Computed values

crystal & symmetry & functional & result \\
\hline
Ba₂N₂F & No. 15 & r2SCAN+D3(BJ)+SOC & cell volume 389.3 Å³; number of atoms in the cell 20 \\
Mg₂Zn₄Se₅Te & No. 8 & r²SCAN & unit cell volume (Z = 2) 596.5 Å³ \\
Fe₄O₅ (iron oxide) & No. 63 & MACE-MPA-0 (machine-learned potential) & conventional cell volume 385.5 Å³; number of formula units Z 4 \\
Co₄Ag₃ intermetallic & No. 166 & PET-OMat-S (machine-learned potential) & volume of the unit cell (hexagonal axes, 21 atoms) 293.0 Å³ \\
RuCu & R-3m & GGA-PBEsol & conventional cell volume (hexagonal axes) 75.68 Å³; number of atoms in the cell 6 \\
RbIn₂NpCl₆ (rubidium indium neptunium chloride) & No. 146 & r2SCAN+U & cell volume (hexagonal axes) 1066 Å³; number of formula units Z 3; volume per atom 35.55 Å³ \\
SrLaAu₂P₂ (strontium lanthanum gold phosphide) & No. 164 & r²SCAN & cell volume V 137.1 Å³; number of atoms in the cell 6 \\
CsRbPdSe₂ (cesium rubidium palladium selenide) & No. 44 & r²SCAN & volume of the unit cell (10 atoms) 312.9 Å³ \\